{"formula": "TaPd6Zn", "sg": "P4/mmm", "xc": "r2SCAN", "volume of the conventional unit cell (Z = 1) [Å³]": 119.0, "volume per atom [Å³]": 14.88}
{"formula": "HgPtO2", "sg": "C2/m", "xc": "r2SCAN+D4", "volume of the conventional unit cell [Å³]": 118.2, "number of formula units Z": 2}
{"formula": "LaAg3Al2", "sg": "Cmmm", "xc": "AM05", "volume of the conventional unit cell (12 atoms) [Å³]": 235.1, "volume per atom [Å³]": 19.59}
{"formula": "Hf3SnO8", "sg": "Cmmm", "xc": "SevenNet-0 (machine-learned potential)", "volume of the conventional unit cell (24 atoms) [Å³]": 266.2}
{"formula": "Ti2VSi6", "sg": "C222", "xc": "PET-OMat-S (machine-learned potential)", "volume of the conventional unit cell [Å³]": 246.1, "number of formula units Z": 2, "volume per atom [Å³]": 13.67}
{"formula": "CdZnS2", "sg": "P-4m2", "xc": "PBE", "volume of the conventional unit cell [Å³]": 91.94, "number of atoms in the cell": 4, "volume per atom [Å³]": 22.98}
{"formula": "TiTaCu2", "sg": "P2/m", "xc": "PET-MAD-S 1.6 (machine-learned potential)", "volume of the conventional unit cell (Z = 1) [Å³]": 58.11}
{"formula": "Bi2O2S", "sg": "C2/c", "xc": "r2SCAN", "volume of the conventional unit cell [Å³]": 404.0, "number of atoms in the cell": 20}
{"formula": "La3CdO", "sg": "Pm-3m", "xc": "MACE-MPA-0 (machine-learned potential)", "volume of the conventional unit cell [Å³]": 129.0, "number of formula units Z": 1}
{"formula": "Ag2NiRhO4", "sg": "P2/m", "xc": "r2SCAN", "volume of the conventional unit cell [Å³]": 96.80, "number of atoms in the cell": 8}
{"formula": "U3Co9Ni2B4", "sg": "P6/mmm", "xc": "r2SCAN", "volume of the conventional unit cell (18 atoms) [Å³]": 207.0}
{"formula": "SrPtSb", "sg": "P6_3/mmc", "xc": "r2SCAN", "volume of the conventional unit cell (Z = 2) [Å³]": 163.4}
{"formula": "Hf12Si13", "sg": "P2/m", "xc": "r2SCAN", "volume of the conventional unit cell (Z = 2) [Å³]": 853.0}
{"formula": "YNiGa3", "sg": "Cmmm", "xc": "PBEsol", "volume of the conventional unit cell [Å³]": 351.2, "number of atoms in the cell": 20, "volume per atom [Å³]": 17.56}
{"formula": "Sc6P4SeS", "sg": "C2", "xc": "PBEsol", "volume of the conventional unit cell [Å³]": 437.2, "number of formula units Z": 2, "volume per atom [Å³]": 18.21}
{"formula": "TlIn2PuI6", "sg": "R3", "xc": "r2SCAN+rVV10", "volume of the conventional unit cell (hexagonal axes) [Å³]": 1355, "number of formula units Z": 3, "volume per atom [Å³]": 45.17}
{"formula": "Li2Gd4Bi8O19", "sg": "C2", "xc": "r2SCAN", "volume of the conventional unit cell (Z = 2) [Å³]": 1140}
{"formula": "HfZrBi2S2", "sg": "Imm2", "xc": "r2SCAN", "volume of the conventional unit cell [Å³]": 284.1, "number of formula units Z": 2}
{"formula": "In4GaP5", "sg": "Imm2", "xc": "PBEsol", "volume of the conventional unit cell [Å³]": 485.1, "number of formula units Z": 2, "volume per atom [Å³]": 24.25}
{"formula": "Mo3WN2", "sg": "Pmm2", "xc": "r2SCAN", "volume of the conventional unit cell [Å³]": 71.88, "number of formula units Z": 1}
{"formula": "Ba2Li3Ge", "sg": "R-3m", "xc": "PET-MAD-S 1.6 (machine-learned potential)", "remark": "doubtful: it relaxed to a cell whose proportions differ from the given one's by over 8%", "volume of the conventional unit cell (hexagonal axes, Z = 3) [Å³]": 522.8}
{"formula": "ZnTi2VN2", "sg": "P63/mmc", "xc": "PBEsol", "volume of the conventional unit cell [Å³]": 135.7, "number of formula units Z": 2}
{"formula": "Nb2BP", "sg": "P6_3/mmc", "xc": "PET-OMAD-S (machine-learned potential)", "volume of the conventional unit cell (Z = 2) [Å³]": 110.9}
{"formula": "Zr4RuRh", "sg": "P4/mmm", "xc": "PBEsol", "volume of the conventional unit cell (Z = 1) [Å³]": 111.4}